| formula | symmetry | system | method | remark | result | experimental value |
|---|---|---|---|---|---|---|
| Ir contact to InP(110) | - | - | DFT (r2SCAN) | - | interface energy 0.79 J/m² | - |
| VAg₃S₂Te₂ | Cmm2, No. 35 | - | DFT (PBEsol) | doubtful | static permittivity 8.9 | - |
| NdS(100) on monoclinic ZrO₂(111) | - | - | r2SCAN+rVV10 | this method failed a lab check: work of separation | work of separation 1.01 J/m² | - |
| AuCu3-type Sn₃Y | - | - | DFT (r2SCAN) | - | field gradient Vzz (Y) 0.00 ×10²¹ V/m²; field gradient Vzz (Sn) 15.8 ×10²¹ V/m²; field gradient's asymmetry (Sn) 0.00 | - |
| Zr₃InS₆ | R3̄, No. 148 | - | r2SCAN+rVV10 | - | net moment 0.00 μB per atom | - |
| InZnAsTe | R3m, No. 160 | arsenic vacancy | r2SCAN+rVV10 with HSE06 band edges | further charges may be stable | emission width at 300 K (electron capture at charge 0) 0.25 eV | - |
| V₂HfSrO₈ | C2/m, No. 12 | under uniaxial strain of -0.75% in the [001] direction | DFT (r2SCAN) | - | lowest optical phonon at the zone centre (negative if imaginary) 37.21 cm⁻¹; mean electronic relative permittivity 3.610; long-wavelength refractive index (mean over directions) 1.900 | - |
| Ga₂Rh₅Ge | Pbam, No. 55 | - | DFT (r2SCAN) | - | colour CIELAB (L*) 83; colour CIELAB (a*) -1; colour CIELAB (b*) 3; colour CIELAB (C*) 3 | - |
| C₄H₈Cl₂O₂Sn | P2₁/c, No. 14 | - | r2SCAN+rVV10 | - | elastic constant (C44) 5.2 GPa; elastic constant (C55) 7.6 GPa; elastic constant (C66) 4.3 GPa; elastic constant (C15) 0.0 GPa; elastic constant (C25) 0.7 GPa; elastic constant (C35) 1.2 GPa | - |
| BeO | Pm3̄n, No. 223 | - | DFT (r2SCAN) | - | Poisson's ratio (Hill average) 0.269; longitudinal speed of sound in a polycrystal 11.09 km/s; transverse speed of sound in a polycrystal 6.235 km/s; elastic Debye temperature 1017 K | BeO (P63mc): Poisson's ratio 0.26 (ceramic, 99.5% BeO), transverse speed of sound 7.03 km/s (ceramic, Thermalox grade, sample density 2.84 g/cm3), Debye temperature 1173 K (approximate); BeO (wurtzite, P63mc): longitudinal speed of sound 12.391 km/s (298 K, Hill average from single-crystal constants, ultrasonic pulse) |
| GaLaBaSe₄ | P2₁/m, No. 11 | - | r2SCAN+rVV10 | has imaginary modes; without LO-TO splitting | top optical phonon 273 cm⁻¹ | - |
| Ga₃InTe₃S | P3m1, No. 156 | under 2 GPa pressure | HSE06+D3 | - | volume 27.8 Å³ per atom | - |